HoRh2Ge2 (space group I4/mmm), (101) surface, ending in half a plane of Ho over Rh / DFT (r2SCAN) / E$_{surf}$: 1.68 J/m^2